Calculated properties

compound, space group, functional, remark, result
ferruccite (sodium borofluoride), Cmcm, r2SCAN, -, conventional cell volume (Z = 4) 278.9 Å³; volume per atom 11.62 Å³
ordered Zr₀.₂₅Ti₀.₇₅N, R-3m, PET-OMat-S (machine-learned potential), -, conventional cell volume (hexagonal axes) 245.9 Å³; number of atoms in the cell 24; volume per atom 10.25 Å³
BaYScO₄, Pnma, r2SCAN, -, conventional cell volume (Z = 8) 818.7 Å³
AuCu₂Sn, F-43m, rVV10, -, conventional cell volume 274.7 Å³; number of formula units Z 4
InSi₃N₅, Cc, r2SCAN, -, conventional cell volume 411.1 Å³; number of atoms in the cell 36
Sr₃Ga₃Ge₂TaO₁₄, P321, MACE-MPA-0 (machine-learned potential), -, conventional cell volume (23 atoms) 325.4 Å³
LiInAs, P-3m1, SCAN+rVV10, doubtful: the cell isn't fully relaxed, conventional cell volume (Z = 2) 134.5 Å³
Pt8GeSi3, Pm, PET-OMat-S (machine-learned potential), -, conventional cell volume 183.3 Å³; number of formula units Z 1
MgInVCl6, P312, r2SCAN, -, conventional cell volume 229.9 Å³; number of formula units Z 1
Pb₄CdS₃Se₂, I4mm, PET-OMat-S (machine-learned potential), -, conventional cell volume (Z = 2) 542.2 Å³; volume per atom 27.11 Å³
Mn2GaAlPb2, P4mm, r2SCAN, -, conventional cell volume (6 atoms) 123.7 Å³
Mg₃CuGa₂Al₃, P-62m, rev-vdW-DF2, -, conventional cell volume 157.9 Å³; number of atoms in the cell 9